Formula  Space group  Theory  dν/dP of the highest-wavenumber mode [cm-1/GPa]  Mode Grüneisen parameter γ of the highest optical phonon  min. Grüneisen γ (modes ≥ 50 cm-1)  K_0 [GPa]
sulvanite Cu3VS4  P-43m  r2SCAN  1.4  0.14  -0.1  47
Ag2Ga2TeS3  C2  r2SCAN  8.6  1.48  0.5  59
MnPt7  No. 225  r2SCAN  2.1  2.65  1.7  249
YSAG (yttrium scandium aluminum garnet)  -  r2SCAN  4.9  1.02  0.25  171